Calculated properties

DD-RSH-CAM gives hydrogen at an interstitial site (H$_{i}$) in cubic Ga$_{8}$SbAs$_{7}$ in F$\bar{4}$3m a transition level ε(+1/-1) measured from the VBM of 0.80 eV and a transition level ε(+1/-1) measured down from the CBM of 0.22 eV.
r2SCAN gives monoclinic Pt$_{4}$Co$_{3}$W$_{2}$ in C2/m a stiffness matrix element C$_{11}$ of 422 GPa, a stiffness matrix element C$_{12}$ of 226 GPa, a stiffness matrix element C$_{13}$ of 159 GPa, a stiffness matrix element C$_{22}$ of 367 GPa, a stiffness matrix element C$_{23}$ of 213 GPa and a stiffness matrix element C$_{33}$ of 402 GPa.
r2SCAN gives a-Ti$_{0.43}$Nb$_{0.36}$Ta$_{0.21}$O$_{2.285}$ (remark: a learned potential made the glass) a static dielectric constant of 26.797.
MACE-MPA-0 (machine-learned potential) gives cubic TaTi$_{3}$O in Pm$\bar{3}$m a polycrystalline longitudinal elastic wave velocity v$_{l}$ of 5.096 km s⁻¹, a transverse elastic wave velocity in the polycrystal of 2.451 km s⁻¹ and a θ$_{D}$^el of 336.8 K.
r²SCAN+rVV10 gives tetragonal Ag$_{2}$TlCs$_{2}$Br$_{7}$ in I4/mmm a density of states at the Fermi level of 0.18 per eV per atom.
r²SCAN+rVV10 predicts that Ba6SnO2 in C2/m has a total spin mag. moment incl. SO coupling of 0.15 μB per formula unit.
r²SCAN with HSE06 band edges gives a phosphorus substitutional on sulfur (PS) in monoclinic gallium(III) sulfide (4a site at (0.36, 0.41, 0.12)) a transition level ε(+1/0) measured from the VBM of 0.12 eV, a transition level ε(+1/0) measured down from the CBM of 2.83 eV, a transition level ε(0/-1) measured from the VBM of 0.86 eV and a transition level ε(0/-1) measured down from the CBM of 2.09 eV.
r2SCAN predicts that cubic CuSbTe in P2$_{1}$3 has a V/N of 23.4 Å³/atom.
r2SCAN gives Ruddlesden–Popper TiSmNaO$_{4}$ in P4/nmm a hole polaron coupling constant (Froehlich alpha) of 7.84 and an effective LO phonon energy ħω_LO of 64 meV.
r²SCAN+rVV10 gives Rb2AsBr5 in I4mm a formation energy relative to the convex hull of 31 meV/atom, an atomisation energy per atom of 2.77 eV atom⁻¹ and a ρ$_{calc}$ of 3.81 g/cm³.
r2SCAN gives a neutral Si vacancy in Ni4Ge3Si in P21/m (Si-rich) a formation energy before geometry optimization of 2.24 eV and a variation of the total magnetic moment of 0.0 μB.
r²SCAN+rVV10 and r²SCAN predicts that monoclinic PdBa$_{6}$Se$_{5}$ in C2/m has an effective LO phonon energy ħω_LO of 20 meV.
r2SCAN predicts that triclinic SnTiCa$_{2}$Si$_{2}$O$_{10}$ in P$\bar{1}$ has a conduction-band effective mass of 5.30 m₀.
r2SCAN predicts that monoclinic Cm$_{4}$VO$_{4}$Se$_{4}$ in C2/m has an abs(m$_{s}$) on Cm (SOC) of 6.16 μB and a V-projected spin moment magnitude from a calculation with spin-orbit coupling of 0.80 μB.
PBEsol gives trigonal SnPb$_{2}$STe$_{2}$ in P3m1 a second-order elastic constant C$_{33}$ of 69.53 GPa, a second-order elastic constant C$_{44}$ of 46.35 GPa, a polycrystalline Poisson's ratio ν (Hill average) of 0.261, a polycrystalline longitudinal elastic wave velocity v$_{l}$ of 3.372 km s⁻¹, a transverse elastic wave velocity in the polycrystal of 1.917 km s⁻¹ and a θ$_{D}$^el of 204.6 K.
r²SCAN+rVV10 shifted to the HSE06 gap gives RbTlB2Cl8 in P-3 a refractive index n (λ → ∞) of 1.72, an ion-clamped dielectric constant of 2.96, a 589 nm refractive index of 1.74, a long-wavelength birefringence of 0.008, an optical anisotropy Δn (589 nm) of 0.009 and an Abbe number V$_{d}$ of 42.